Simulation summary

According to r2SCAN, Y2Sc2Ge2O (I4/mmm) has an energy of formation of -1.65 eV per atom. According to r2SCAN+rVV10, Ag3VSe2S2 (Cmm2) has an energy of formation of -0.38 eV per atom. According to r2SCAN, CaZn3(CO3)4 (R32) has an energy of formation of -1.77 eV per atom. At the LDA level, Co4V2Si3Ge (Amm2) (remark: doubtful: it includes the strain energy of another functional's geometry) shows an energy of formation of -0.30 eV per atom. At the r2SCAN level, Fe2Al3Si (iron aluminum silicide) (Fd-3m) shows an energy of formation of -0.26 eV per atom. According to rVV10, LiRuSb2O6 (R3) has an energy of formation of -1.45 eV per atom. At the r2SCAN level, CaMg6Ni6 intermetallic (Immm) shows an energy of formation of -0.10 eV per atom. At the LDA level, BaCoGa6 intermetallic (P4/mmm) (remark: doubtful: it includes the strain energy of another functional's geometry) shows an energy of formation of -0.36 eV per atom. According to r2SCAN+U, Tl2MgNp3O12 (thallium magnesium neptunium oxide) (P-1) has an energy of formation of -2.39 eV per atom. At the HSE06 level, Sc2Au4Cd3 intermetallic (P-3m1) shows an energy of formation of -0.52 eV per atom. At the r2SCAN level, RbSi2O4(OH) (Pna2_1) shows an energy of formation of -2.58 eV per atom. At the r2SCAN level, NiRuRh2 (I4/mmm) shows an energy of formation of 0.06 eV per atom. According to r2SCAN, ordered KIn0.5Ga0.5S2 (C2/c) has an energy of formation of -1.20 eV per atom. According to r2SCAN+rVV10, Ca4Bi2S (calcium bismuth sulfide) (I4/mmm) has an energy of formation of -1.40 eV per atom. At the SevenNet-l3i5 (machine-learned potential) level, SrMgCdAs2O8 (R3) shows an energy of formation of -1.80 eV per atom. At the LDA level, ZrNbNi2Si4 (P4mm) (remark: doubtful: it includes the strain energy of another functional's geometry) shows an energy of formation of -0.70 eV per atom. When ThS2 (Pnma) is measured, the formation enthalpy is -626.3 kJ/mol, or -2.164 eV/atom (298 K). At the r2SCAN+D4 level, ThS2 (thorium disulfide) (P6_3/mmc) shows an energy of formation of -1.85 eV per atom. At the r2SCAN+rVV10 level, Ag2CuSbSe4 (I-42m) shows an energy of formation of -0.13 eV per atom. At the LDA level, Cd2Re2O7 (Fd-3m) shows an energy of formation of -1.64 eV per atom. At the r2SCAN+U level, RaFe2(PO4)2 (P-1) shows an energy of formation of -2.52 eV per atom. According to r2SCAN+U, La3Mo2O10 (P1) has an energy of formation of -2.99 eV per atom. According to PET-MAD-S 1.6 (machine-learned potential), Os2B3 (osmium boride) (P6_3/mmc) has an energy of formation of -0.29 eV per atom. At the r2SCAN level, CaRh2Al2 intermetallic (P4/mbm) shows an energy of formation of -0.84 eV per atom. When Li2B4O7 (I41cd) is measured, the formation enthalpy is -804 kcal/mol (298 K). According to rVV10, Li2B4O7 (I41cd) has an energy of formation of -2.53 eV per atom.